Computed values

RbPaAt6 in C2/m
functional: r²SCAN+rVV10
computed smallest direct gap: 1.07 eV
computed band gap including spin-orbit coupling: 0.97 eV
computed minimum vertical band gap in the presence of SOC: 0.97 eV

Zn3ZrSb8O17 in P1
functional: DFT-HSE06
computed smallest direct gap: 2.79 eV

Rb2AgVS4 in #70
functional: optB86b-vdW
computed smallest direct gap: 1.46 eV

NiPa4O10 in #2
functional: DFT-HSE06
computed smallest direct gap: 0.43 eV